Computed values

Task: estimate the HSE06 result for RbNa3WO5 (space group C2/m).
Answer: theoretical band gap 5.3 eV

Q: What does HSE06 give for C20H16Br2 (space group P-1)?
A: The theoretical band gap is 3.9 eV.

Q: What does r2SCAN give for Zr₃Hf₂TiGe₂P (space group Amm2) (67% unlike-species pairs, Amm2 ordering)?
A: The theoretical band gap is 0.0 eV.

Task: estimate the M11 result for Zn2Cd2SSeTe2 (space group C2) (1 + 1 superlattice).
Answer: theoretical band gap 6.2 eV

Task: estimate the HSE06 result for Sr₂Rh₂Al (space group C2/c).
Answer: theoretical band gap 0.0 eV

Q: What does HSE06 give for PtInBi (space group F4̄3m)?
A: The theoretical band gap is 0.0 eV.

Task: estimate the HSE06 result for Si₇C (space group P4̄m2) (remark: doubtful).
Answer: theoretical band gap 0.3 eV

Task: estimate the LDA result for C₆H₂Br₄ (space group P2₁/c).
Answer: theoretical band gap 3.0 eV

Task: estimate the r2SCAN result for TiRhZn₂ (space group Pmmn).
Answer: theoretical band gap 0.0 eV

Q: What does r2SCAN give for AgMg₂AlS₄ (space group I4̄2m)?
A: The theoretical band gap is 3.0 eV.

Q: What does HSE06 give for AuInGeSe₃ (space group Cmcm)?
A: The theoretical band gap is 0.9 eV.

Task: estimate the HSE06 result for Ni3AuSn2 (space group P6/mmm) (P6/mmm order with 67% unlike pairs).
Answer: theoretical band gap 0.0 eV

Task: estimate the optB88-vdW result for C₁₀H₁₀FeN₄O₁₀ (space group P1̄) (at 3 GPa).
Answer: theoretical band gap 0.2 eV

Q: What does HSE06 give for TlCaF3 (space group Pm-3m) (remark: doubtful: two programs disagree under PBEsol)?
A: The theoretical band gap is 5.8 eV.

Q: What does r2SCAN give for Ca₈Pd₅Pt (space group I4̄)?
A: The theoretical band gap is 0.0 eV.

Q: What does HSE06 give for C₂₄H₁₆N₈O₁₂ (space group P1̄)?
A: The theoretical band gap is 3.0 eV.

Q: What does r2SCAN+rVV10 give for Pd₂S (space group Pmna)?
A: The theoretical band gap is 0.0 eV.

Q: What does HSE06 give for BaMg₂P₂ (space group I4/mmm)?
A: The theoretical band gap is 1.3 eV.

Q: What does HSE06 give for Sr2NiAuP2 (space group P-6m2)?
A: The theoretical band gap is 0.0 eV.

Task: estimate the HSE06 result for La₃YP₄ (space group P2/c).
Answer: theoretical band gap 0.0 eV

Q: What does r2SCAN give for WFe₅Pt₆ (space group Cmmm)?
A: The theoretical band gap is 0.0 eV.

Q: What does HSE06 give for RbAgB2Cl8 (space group R-3)?
A: The theoretical band gap is 5.8 eV.

Task: estimate the HSE06 result for Rb₂CsNbO₄ (space group I4̄).
Answer: theoretical band gap 4.7 eV

Task: estimate the HSE06 result for Rb₂PbZnCl₆ (space group R3̄).
Answer: theoretical band gap 3.8 eV